First-principles data

compound	symmetry	system	theory	remark	result	experimental value
Al7BN8	No. 8	point defect N_Al, site 4b, x/a = 0.26, y/b = 0.25, z/c = 0.51	r²SCAN with HSE06 band edges	further charges may be stable	(-1/-2) charge transition level above the VBM 4.31 eV; (-1/-2) charge transition level below the CBM 0.78 eV	-
reidite (zirconium silicate)	-	point defect Si_i	r²SCAN with HSE06 band edges	further charges may be stable	(+4/+2) charge transition level above the VBM 4.17 eV; (+4/+2) charge transition level below the CBM 1.81 eV; (+2/0) charge transition level above the VBM 4.74 eV; (+2/0) charge transition level below the CBM 1.24 eV	-
InAlAs2	R3m	interstitial Al	r²SCAN+rVV10 with HSE06 band edges	further charges may be stable	(+3/+2) charge transition level above the VBM 0.74 eV; (+3/+2) charge transition level below the CBM 0.65 eV; (+2/+1) charge transition level above the VBM 1.06 eV; (+2/+1) charge transition level below the CBM 0.33 eV; (+1/0) charge transition level above the VBM 1.37 eV; (+1/0) charge transition level below the CBM 0.01 eV	-
Ba4B2ON4	Cmce	Be on B's site	HSE06 hybrid DFT	further charges may be stable	(0/-1) charge transition level above the VBM 0.91 eV; (0/-1) charge transition level below the CBM 3.09 eV	-
CdAl4As4Se	No. 160	point defect O_As, Wyck. 3a, frac. coords. 0 0 0.05	r²SCAN with HSE06 band edges	-	(+1/-1) charge transition level above the VBM 1.17 eV; (+1/-1) charge transition level below the CBM 1.07 eV	-
cubic barium stannate	No. 221	point defect V_Sn	r²SCAN with HSE06 band edges	-	(+1/0) charge transition level above the VBM 1.32 eV; (+1/0) charge transition level below the CBM 1.20 eV; (0/-3) charge transition level above the VBM 1.49 eV; (0/-3) charge transition level below the CBM 1.02 eV	-
2H-MoS2	P63/mmc	interstitial H	r2SCAN meta-GGA	-	(+1/0) charge transition level above the VBM 0.66 eV; (0/-1) charge transition level above the VBM 0.85 eV	-
corundum (alumina)	-	C_Al-Y_Al pair	r2SCAN meta-GGA	-	(+2/+1) charge transition level above the VBM 0.22 eV; (+1/0) charge transition level above the VBM 3.77 eV; (0/-1) charge transition level above the VBM 4.12 eV	-
RuGa3	P42/mnm	Si on Ga's site, site 8j at 0.35 0.35 0.27	HSE06 hybrid DFT	further charges may be stable	(+1/0) charge transition level above the VBM 0.80 eV; (+1/0) charge transition level below the CBM 0.00 eV	-
BaZnSnS4	No. 43	point defect Ni_Sn, site 16b, x/a = 0.07, y/b = 0.38, z/c = 0.29	r²SCAN+rVV10 with HSE06 band edges	further charges may be stable	(+2/+1) charge transition level above the VBM 0.12 eV; (+2/+1) charge transition level below the CBM 3.30 eV; (+1/0) charge transition level above the VBM 0.51 eV; (+1/0) charge transition level below the CBM 2.90 eV; (0/-1) charge transition level above the VBM 1.22 eV; (0/-1) charge transition level below the CBM 2.20 eV	-
SrZnAsF	No. 129	point defect O_As	r²SCAN with HSE06 band edges	further charges may be stable	(+1/-1) charge transition level above the VBM 0.99 eV; (+1/-1) charge transition level below the CBM 0.52 eV	-
amorphous HfSiO (atomic ratio Hf:Si:O = 16.7:16.7:66.7)	-	point defect Pb_Hf, arithmetic mean over sites	r2SCAN meta-GGA	the same calculation in HSE06 failed its lab check; a learned potential made the glass	(+1/0) charge transition level above the VBM 0.07 eV; (0/-1) charge transition level above the VBM 1.66 eV; (-1/-2) charge transition level above the VBM 1.31 eV; (0/-2) charge transition level above the VBM 1.49 eV	-
zinc oxide	-	point defect P_O	r²SCAN with HSE06 band edges	-	(0/-1) charge transition level above the VBM 1.86 eV; (0/-1) charge transition level below the CBM 0.67 eV	ZnO (P63mc): defect level above the valence band 130 meV, or 0.13 eV (for P, acceptor, P on O site)
AuAlTe2	No. 72	point defect Si_Al	DD-RSH-CAM	-	(+1/0) charge transition level above the VBM 1.35 eV; (+1/0) charge transition level below the CBM 0.26 eV; (0/-1) charge transition level above the VBM 1.61 eV; (0/-1) charge transition level below the CBM 0.00 eV	-
chalcopyrite magnesium germanium phosphide	-	point defect P_i	r²SCAN with HSE06 band edges	-	(+3/+1) charge transition level above the VBM 0.06 eV; (+3/+1) charge transition level below the CBM 2.05 eV; (+1/0) charge transition level above the VBM 0.80 eV; (+1/0) charge transition level below the CBM 1.30 eV; (0/-1) charge transition level above the VBM 1.13 eV; (0/-1) charge transition level below the CBM 0.98 eV	-
germanium diphosphide	No. 55	point defect Si_P, 4h site at (0.11, 0.61, 0.5)	DD-RSH-CAM	-	(0/-1) charge transition level above the VBM 0.83 eV; (0/-1) charge transition level below the CBM 0.81 eV	-
orthorhombic BaF2	Pnma	interstitial Li	DD-RSH-CAM	further charges may be stable	(+1/0) charge transition level above the VBM 11.03 eV; (+1/0) charge transition level below the CBM 1.51 eV	-
MgZnSe2	I-42d	Zn vacancy	r²SCAN+rVV10 with HSE06 band edges	further charges may be stable	(-1/-2) charge transition level above the VBM 1.59 eV; (-1/-2) charge transition level below the CBM 1.47 eV	-
lanthanum diarsenide	No. 14	point defect Se_As, on the 4e position, fractional coordinates 0.46, 0.15, 0.67	r²SCAN+rVV10 with HSE06 band edges	-	(+1/0) charge transition level above the VBM 0.10 eV; (+1/0) charge transition level below the CBM 0.30 eV; (0/-1) charge transition level above the VBM 0.13 eV; (0/-1) charge transition level below the CBM 0.27 eV	-
BeCN2	I-42d	N vacancy	r²SCAN with HSE06 band edges	further charges may be stable	(+1/0) charge transition level above the VBM 4.05 eV; (+1/0) charge transition level below the CBM 1.75 eV	-
chalcopyrite zinc silicon arsenide	-	point defect Si_Zn	r²SCAN with HSE06 band edges	-	(+2/+1) charge transition level above the VBM 1.00 eV; (+2/+1) charge transition level below the CBM 0.77 eV; (+1/0) charge transition level above the VBM 1.27 eV; (+1/0) charge transition level below the CBM 0.50 eV	-
BaP4Te2	No. 62	point defect As_P, 4c site (0.38, 0.25, 0.12)	r²SCAN+rVV10 with HSE06 band edges	further charges may be stable	(+2/0) charge transition level above the VBM 0.04 eV; (+2/0) charge transition level below the CBM 1.67 eV	-
Rb2Cu2TiS4	P42/mcm	Er on Cu's site	DD-RSH-CAM	4f levels left out	(+2/0) charge transition level above the VBM 1.50 eV; (+2/0) charge transition level below the CBM 2.09 eV	-
amorphous TeO2	-	interstitial Na, mean over sites	HSE06 hybrid DFT	this method failed its lab check; a learned potential made the glass; the carrier often lies away from the defect	(+1/0) charge transition level above the VBM 3.11 eV; (+1/0) charge transition level below the CBM 0.82 eV	-
Lu2O3	Ia-3	interstitial Lu	HSE06 hybrid DFT	further charges may be stable	(+3/+2) charge transition level above the VBM 3.91 eV; (+3/+2) charge transition level below the CBM 1.45 eV; (+2/+1) charge transition level above the VBM 4.48 eV; (+2/+1) charge transition level below the CBM 0.87 eV; (+1/0) charge transition level above the VBM 5.32 eV; (+1/0) charge transition level below the CBM 0.04 eV	-
MgZn2Se3	Cc	interstitial Zn	HSE06 hybrid DFT	further charges may be stable	(+2/0) charge transition level above the VBM 2.18 eV; (+2/0) charge transition level below the CBM 0.60 eV	-
ordered Cd0.5Zn0.5Se	No. 156	point defect Cr_Zn	r²SCAN+rVV10 with HSE06 band edges	-	(+1/0) charge transition level above the VBM 0.53 eV; (+1/0) charge transition level below the CBM 1.23 eV	-
monoclinic hafnium oxide	-	Ca_Hf-In_Hf pair	HSE06 hybrid DFT	the host may rearrange around Ca_Hf–In_Hf(-1)	(-1/-3) charge transition level above the VBM 1.67 eV; (-1/-3) charge transition level below the CBM 4.02 eV	-
o-zirconium(IV) nitride	-	point defect P_N, 4c site (0.36, 0.25, 0.48)	r²SCAN with HSE06 band edges	-	(+2/0) charge transition level above the VBM 0.41 eV; (+2/0) charge transition level below the CBM 1.58 eV	-
double perovskite Ba2ScTaO6	-	point defect F_O	HSE06 hybrid DFT	further charges may be stable	(+1/0) charge transition level above the VBM 4.66 eV; (+1/0) charge transition level below the CBM 0.00 eV	-
Sr3Mg2Cu2As4	P-3m1	Al on Mg's site	DD-RSH-CAM	-	(+1/0) charge transition level above the VBM 1.10 eV; (+1/0) charge transition level below the CBM 0.04 eV	-
Cu2InGaTe2Se2	C2	N on Te's site	HSE06 hybrid DFT	-	(0/-1) charge transition level above the VBM 0.03 eV; (0/-1) charge transition level below the CBM 0.94 eV	-